First-principles data

monoclinic Cu4CoBr6F (space group Cm); HSE06; calculated energy gap for one spin direction 2.70 eV
Ag2CrH2F8 (space group C2/m); HSE06; calculated energy gap for one spin direction 6.15 eV
monoclinic BiMnIn2Se6 (space group C2/c); HSE06; calculated energy gap for one spin direction 2.10 eV
triclinic Ba2Co4O7Cl (space group P-1); HSE06; calculated energy gap for one spin direction 3.51 eV
Li8ScO6 (space group R-3); HSE06; calculated energy gap for one spin direction 7.42 eV
trigonal Ba3InHf2O9 (space group P-3m1); HSE06; calculated energy gap for one spin direction 6.42 eV